Within r²SCAN+U, FeOF [Pmc2₁] is found to have an electron mass parallel to the a-axis of 13 m0 and an electron effective mass along c of 22 m0.
Within r²SCAN+U, titanium vanadium oxide (TiVO₄) [Pm] is found to have an effective mass of electrons along the crystallographic b axis of 0.99 m0 and an electron mass parallel to the a-axis of 1.7 m0.
Within r²SCAN+rVV10, TaOBrCl₂ [C2/m] is found to have an effective mass of electrons along the crystallographic b axis of 0.80 m0, an effective mass mn* for electrons 15° away from [101] of 4.6 m0 and an effective mass mn* for electrons 5° away from [101̄] of 12 m0.
Within r²SCAN+rVV10, AcNpN₂I [P2₁/m] is found to have an electron effective mass along c of 7.0 m0 and an effective mass of electrons along the crystallographic b axis of 8.0 m0.
NaFe2I2Br6 [P-1] was studied in r²SCAN+U+rVV10, where its electron mass parallel to the a-axis equals 0.56 m0 and its effective mass mn* for electrons 16° away from [111] equals 46 m0.
sodium lithium zinc fluoride (NaLiZn₂F₈) [C2/m] was studied in DFT-r2SCAN, where its effective mass mn* for electrons 8° away from [101] equals 5.7 m0, its effective mass of electrons along the crystallographic b axis equals 6.7 m0 and its effective mass mn* for electrons 3° away from [101̄] equals 46 m0.
Within r²SCAN+rVV10, rubidium strontium thorium sulfide (Rb₂SrThS₄) [P2/m] is found to have an effective mass of electrons along the crystallographic b axis of 0.55 m0, an electron effective mass along [101] of 0.63 m0 and an effective mass mn* for electrons 4° away from [101̄] of 2.6 m0.
Within r²SCAN+rVV10, rubidium platinum sulfide (Rb₂PtS₂) [Cmc2₁] is found to have an electron mass parallel to the a-axis of 0.33 m0, an electron effective mass along c of 1.9 m0 and an effective mass of electrons along the crystallographic b axis of 9.2 m0.
francium actinium selenide (FrAcSe₂) [R3̄m] was studied in r²SCAN+rVV10, where its electron effective mass in the ab plane equals 0.49 m0 and its electron effective mass along c equals 0.57 m0.
lanthanum yttrium selenide (LaY₃Se₆) [P2₁/m] was studied in r²SCAN+rVV10, where its effective mass of electrons along the crystallographic b axis equals 0.43 m0, its conduction-band effective mass at 18° from the normal to the (001) plane equals 0.91 m0 and its electron m* at 18° relative to the a axis equals 1.6 m0.
Within r²SCAN+rVV10, Al2Te5 [I4/m] is found to have an electron effective mass in the ab plane of 0.58 m0 and an electron effective mass along c of 0.82 m0.
Within r²SCAN+rVV10, Ge₇F₁₆ [Cc] is found to have an effective mass of electrons along the crystallographic b axis of 1.8 m0, a conduction-band effective mass at 20° from the normal to the (001) plane of 2.0 m0 and an electron m* at 20° relative to the a axis of 10 m0.
Within DFT-r2SCAN, Pu(HF2)F2 [Cmcm] is found to have an electron mass parallel to the a-axis of 30 m0.
indium tungsten oxide (InWO₄) [P2₁/c] was studied in r²SCAN+U, where its electron m* at 4° relative to the c axis equals 0.87 m0, its effective mass of electrons along the crystallographic b axis equals 1.6 m0 and its conduction-band effective mass 4° off the bc-plane normal equals 4.2 m0.
Within r²SCAN+rVV10, Cd(SH)Br [P6₃mc] is found to have an electron effective mass in the ab plane of 0.25 m0 and an electron effective mass along c of 0.34 m0.
potassium magnesium rhodium fluoride (KMgRhF₆) [Imma] was studied in DFT-r2SCAN, where its effective mass of electrons along the crystallographic b axis equals 1.1 m0 and its electron mass parallel to the a-axis equals 41 m0.
Within r²SCAN+rVV10, SiS₂ [P2₁/c] is found to have a conduction-band effective mass at 32° from the normal to the (001) plane of 0.39 m0, an effective mass of electrons along the crystallographic b axis of 0.74 m0 and an electron m* at 32° relative to the a axis of 0.88 m0.
K₂C₃O₃N₃H [Cmcm] was studied in DFT-r2SCAN, where its effective mass of electrons along the crystallographic b axis equals 1.2 m0 and its electron effective mass along c equals 4.4 m0.
Cs3Tm3NpS8 [R-3m] was studied in r²SCAN+rVV10, where its electron effective mass in the ab plane equals 2.9 m0.
Within r²SCAN+rVV10, RbAg₂AsS₄ [I222] is found to have an electron mass parallel to the a-axis of 0.49 m0, an effective mass of electrons along the crystallographic b axis of 0.55 m0 and an electron effective mass along c of 0.59 m0.
KCuAuBr6 [P1] was studied in r²SCAN+rVV10, where its effective mass mn* for electrons 18° away from [101̄] equals 2.7 m0 and its effective mass mn* for electrons 28° away from [111] equals 5.0 m0.
Within DFT-r2SCAN, Bi₂CdO₂Se₂ [P4₂/nmc] is found to have an electron effective mass in the ab plane of 0.20 m0 and an electron effective mass along c of 1.9 m0.
Within r²SCAN+rVV10, C₂H₁₂Cl₂N₈O₁₀Sr [P1̄] is found to have a conduction-band effective mass 17° off the bc-plane normal of 0.68 m0, an effective mass mn* for electrons 19° away from [011] of 0.81 m0 and an effective mass mn* for electrons 12° away from [011̄] of 0.86 m0.
rubidium gallium chloride (RbGaCl₃) [P2₁/c] was studied in r²SCAN+rVV10, where its conduction-band effective mass at 11° from the normal to the (001) plane equals 2.2 m0, its effective mass of electrons along the crystallographic b axis equals 7.5 m0 and its electron m* at 11° relative to the a axis equals 11 m0.